Calculated properties

DFT (PBEsol) gives Cd8Mg2SeSTe8 in P1, #1 (pressurized to 3 GPa) a mean electron effective mass of 0.10 m_e.
HISS+SOC gives NaLiSn2F6 in R3 (remark: doubtful) a mean electron effective mass of 0.65 m_e.
r2SCAN meta-GGA predicts that Ga(SO4)F in P-1, #2 has a mean electron effective mass of 0.60 m_e.
r2SCAN meta-GGA predicts that La3POS2 in C2/m, #12 has a mean electron effective mass of 1.17 m_e.
r²SCAN+D3(BJ) gives N in P4_2/mnm, #136 (pressurized to 2 GPa) a mean electron effective mass of 1.01 m_e.
r2SCAN meta-GGA gives RbAuH2S2 in Pm, #6 a mean electron effective mass of 0.26 m_e.
r²SCAN+rVV10 gives Ba8AgBi5 in I-4, #82 a mean electron effective mass of 1.50 m_e.
r2SCAN meta-GGA gives Hf2ZrTiO8 in C2/m, #12 (ε_biax = +1% in the (001) plane) (remark: doubtful) a mean electron effective mass of 1.21 m_e.
HSE06 hybrid DFT gives NaInTe2 in I-42d, #122 a mean electron effective mass of 0.23 m_e.
DFT (PBEsol) gives BaSrZnO2Br2 in Cm, #8 a mean electron effective mass of 0.36 m_e.
r²SCAN+U predicts that Li5CrBr2Cl6 in Cmmm, #65 has a mean electron effective mass of 9.80 m_e.
r²SCAN+rVV10 gives C16H16O2S in P-1 a mean electron effective mass of 5.00 m_e.
DFT (PBEsol) predicts that K5HF4 in R-3m, #166 has a mean electron effective mass of 0.54 m_e.
mBEEF predicts that CsKS in R-3m, #166 has a mean electron effective mass of 0.40 m_e.
r2SCAN meta-GGA predicts that Ca2Ga2Sn2O9 in Pbcn, #60 has a mean electron effective mass of 0.36 m_e.
r2SCAN meta-GGA gives Rb2Be2Br5Cl in Cm a mean electron effective mass of 0.39 m_e.
DFT (PBEsol) predicts that BaSr2TiSn2O9 in P3m1 has a mean electron effective mass of 0.41 m_e.
DFT (PBEsol) predicts that ZrSiC2 in P3m1, #156 (remark: doubtful) has a mean electron effective mass of 0.24 m_e.
r2SCAN meta-GGA gives B2CS in I-42d a mean electron effective mass of 0.35 m_e.
r2SCAN meta-GGA gives Pr3Si2S8I in C2/c, #15 a mean electron effective mass of 1.70 m_e.
r2SCAN meta-GGA predicts that Ag2TiO3 in C2/c, #15 has a mean electron effective mass of 1.10 m_e.
r2SCAN meta-GGA predicts that SrZnW2O8 in I-4, #82 has a mean electron effective mass of 0.91 m_e.
r²SCAN+rVV10 gives needle-like SrHfSe3 in Pnma a mean electron effective mass of 0.42 m_e.
r2SCAN meta-GGA predicts that CdZnGe2As4 in I-4, #82 has a mean electron effective mass of 0.04 m_e.